DFT results

HSE06 gives NpSi (P21/m) a magnetization M of 0.00 μ_B/atom.

r2SCAN+U+rVV10 gives Tl3Mn2GeCl9 (P-3m1) a magnetization M of 0.00 μ_B/atom.

HSE06 gives yttrium oxyorthogermanate (C2/c) a magnetization M of 0.00 μ_B/atom.

r²SCAN gives Sc2MgAg (P4mm) a magnetization M of 0.00 μ_B/atom.

r²SCAN gives CuInMo2O8 (P-1) a magnetization M of 0.00 μ_B/atom.

r2SCAN+rVV10 predicts that kesterite-type CZGeS has a magnetization M of 0.00 μ_B/atom.

r²SCAN predicts that Sc5Ni2Sb (I4/mcm) (remark: the magnetic order is undecided) has a magnetization M of 0.05 μ_B/atom.

rev-vdW-DF2 gives Y5Pb3 (P63/mcm) a magnetization M of 0.00 μ_B/atom.

HSE06+D3 gives ScSbPo3 (R3m) a magnetization M of 0.00 μ_B/atom.

r²SCAN predicts that Tc4CN (P-6m2) has a magnetization M of 0.00 μ_B/atom.

r2SCAN+rVV10 predicts that NiAuSn2Bi4 (C2/m) has a magnetization M of 0.00 μ_B/atom.

r2SCAN+U gives MnAlBO5 (Pnma) a magnetization M of 0.38 μ_B/atom.

r2SCAN+U predicts that double perovskite LiLa2MoO6 has a magnetization M of 0.10 μ_B/atom.

r²SCAN gives trirutile copper(II) tantalate (ε_[110] = -3%, uniaxial) a magnetization M of 0.11 μ_B/atom.

r2SCAN+U gives ZrTi2O5 (Cmc21) a magnetization M of 0.00 μ_B/atom.

r2SCAN+rVV10 gives AgPtSbS3 (P212121) a magnetization M of 0.00 μ_B/atom.